Task: estimate the HSE06 result for Cs1 F8 Rb2 U1 in I-4m2.
Answer: largest unsigned sphere-projected magnetic moment among uranium sites 0.88 Bohr magnetons

Task: estimate the r²SCAN result for Co1 Ge1 La1 Si1 in P2_1/m.
Answer: ρλ product along the least favorable axis 30.0 ×10⁻¹⁶ Ω m² and spin polarisation of the current 34 %